tetragonal potassium hexachlorostannate (P4/mnc) by PBE -> ρ 2.49 g/cm^3, energy relative to the most stable decomposition products 6 meV atom⁻¹, cohesive energy Ec 3.00 eV/atom [expt.: K2SnCl6 (cubic, Fm-3m): density 2.71 g/cm³]
ZrOsSi (Ima2) by r2SCAN -> ρ 10.78 g/cm^3, energy relative to the most stable decomposition products -112 meV atom⁻¹, cohesive energy Ec 7.07 eV/atom, D(EF) 0.31 per eV per atom
Co2 Si2 Y1 (I4/mmm) by PET-OMAD-S (machine-learned potential) -> modulus of rigidity (Hill average) 99.33 GPa, Young's modulus (Voigt–Reuss–Hill average) 243.7 GPa, elastic tensor component C11 260.2 GPa, elastic tensor component C12 100.4 GPa, elastic tensor component C13 94.21 GPa, elastic tensor component C33 240.4 GPa
AuTeSe (P2/c) by r2SCAN+rVV10 -> ρ 9.02 g/cm^3, energy relative to the most stable decomposition products 40 meV atom⁻¹, cohesive energy Ec 3.06 eV/atom, D(EF) 0.20 per eV per atom
In1 N2 Sc1 (P3m1) by PBE -> elastic tensor component C33 162.6 GPa, elastic tensor component C44 47.48 GPa, Hill-averaged Poisson ratio 0.335, speed of sound (longitudinal, polycrystalline) 6.157 km/s, transverse elastic wave velocity in the polycrystal 3.066 km/s, Debye temperature from elastic constants 413.4 K
zinc-blende SnGe by PBEsol (remark: without LO-TO splitting) -> ω_max(Γ) 229 cm⁻¹
O3-NaRhO2 by PBEsol (remark: without LO-TO splitting) -> ω_max(Γ) 516 cm⁻¹
hawleyite (cadmium sulfide), uniaxially strained by +3.6% along [111] by PBEsol -> lowest ω_opt(Γ) (< 0 if imaginary) 226.9 cm⁻¹, mean phonon thermal conductivity κph at a temperature of 300 K 15.78 W m-1 K-1, phonon thermal conductivity perpendicular to the c-axis at 300 K 14.97 W m-1 K-1, lattice contribution to the c-axis thermal conductivity at 300 K 17.41 W m-1 K-1, average κL at 300 K (isotopically pure) 16.53 W m-1 K-1 [expt.: unstrained CdS (P63mc): thermal conductivity 0.2 W/(cm K) (300 K); unstrained CdS (greenockite, P63mc): thermal conductivity 14 W/(m K) (in the basal plane); unstrained CdS (wurtzite, P63mc): thermal conductivity 0.2 W/(cm K) (along c)]
Li2 Mg1 O3 Pd1 (Pmmn), temperature: 300 by r2SCAN -> highest principal lattice thermal conductivity (LTC) at 300 K from an r2SCAN phonon BTE calculation 27.46 W m-1 K-1, isotope-pure κph at T = 300 K, averaged over directions (BTE, r2SCAN) 14.64 W m-1 K-1, four-phonon contribution to the total scattering rate of heat-carrying phonons at 300 K (BTE, r2SCAN) 7 %, MFP below which phonons contribute 50% of κ_lat at 300 K (r²SCAN, BTE) 24.8 nm
Re2 S1 Se3, freestanding sheet by PET-OMAD-S (machine-learned potential) -> heat of formation -0.30 eV/atom
Au3 Cl3 F4 (P-1) by r2SCAN+rVV10 -> average volume per atom 20.8 Å^3/atom
Hg1 Mo1 O6 Ti1 (Cm) by r2SCAN+D4 -> ρ 6.32 g/cm^3
As3 Ir1 Rh2 Ti3 (P3m1) by r2SCAN -> ρ 8.38 g/cm^3, energy relative to the most stable decomposition products 0 meV atom⁻¹, cohesive energy Ec 5.52 eV/atom
potassium trichloride (P-3c1) by DD-r2SCANH -> calculated bandgap energy 5.00 eV
In3AsP2 (Cc) by r2SCAN0 -> calculated bandgap energy 1.92 eV
O3-sodium cobalt oxide, (0001) biaxial strain, ε = +0.5% by r2SCAN (remark: doubtful) -> direction-averaged hole mass mh (harmonic mean) 4.207 mₑ
Au1 Cl6 Cs2 Li1 (I4/mmm) by r2SCAN -> ε∞ (r2SCAN) 3.70
In2 N4 Sc1 Y1 (Pmm2) by PBEsol -> static dielectric constant κ 52.7
MAX-phase Ti2AlN, (0001) biaxial strain, ε = +0.5% by PBE -> average volume per atom 13.3 Å^3/atom
hexagonal close-packed calcium, starting from the Cmcm structure by MEAM (force field) -> E − E_fcc 5.02 meV atom⁻¹
Cd1 Cu2 Sn1 Te4 (Pmn2_1) by r2SCAN+rVV10 -> heat of formation -0.24 eV/atom
delafossite CuRhO2 (R-3m), -0.8% biaxial strain in the (0001) plane by PBEsol -> energy relative to the unstrained structure 1.214 meV atom⁻¹, average in-plane stress (σxx + σyy)/2 (tensile > 0) -1.639 GPa
diyttrium carbide electride (R-3m) by r2SCAN, from the optical spectrum -> free-carrier plasma energy 2.48 eV
calcium manganite (R-3) by r2SCAN+U -> maximum on-site magnetic moment 2.64 μ_B, magnetisation μ0M 0.00 T, lowest energy among non-FM spin configurations, referenced to FM -22 meV per magnetic atom [expt.: CaMnO3 (orthorhombic perovskite, Pnma): ordered moment 2.75 μB (for Mn)]
Si3C5 (P-43m) by revTPSS -> calculated bandgap energy 1.17 eV
As1 Li8 Sn1 (P6/mmm) by PBE -> ρ 2.11 g/cm^3, cohesive energy Ec 2.26 eV/atom, D(EF) 0.27 per eV per atom
orthorhombic YVO3, initial structure: Pnma by PBE (remark: doubtful: it includes the strain energy of another functional's geometry) -> heat of formation -3.03 eV/atom
PaOClF2 (Pnma) by r2SCAN+rVV10 -> heat of formation -3.57 eV/atom
Ga1 In1 N2 (P-4m2), uniaxially strained by -1.2% along [001] by PBEsol -> modulus of rigidity (Hill average) 73.04 GPa, Young's modulus (Voigt–Reuss–Hill average) 190.4 GPa, elastic tensor component C11 283.2 GPa, elastic tensor component C12 66.08 GPa, elastic tensor component C13 135.7 GPa
Cs2 O12 W3 Zn2 (R3) by r2SCAN -> ρ 5.59 g/cm^3, cohesive energy Ec 5.46 eV/atom
Ti2NbCN2 (P3m1) by PET-OMat-S (machine-learned potential) -> lowest ω_opt(Γ) (< 0 if imaginary) 121.0 cm⁻¹
tetragonal barium peroxide (I4/mmm) by vdW-DF2 -> lowest ω_opt(Γ) (< 0 if imaginary) 126.0 cm⁻¹